First-principles data

Calculations on Pu3ZnK4O12 (space group Im-3m, No. 229) with r2SCAN+U yield a unit cell volume (Z = 2) of 586.4 Å³ and a volume per atom of 14.66 Å³. With r2SCAN+rVV10, we obtain for Ca2TeS (space group R-3m, No. 166) a unit cell volume (hexagonal axes) of 325.6 Å³ and a number of formula units Z of 3.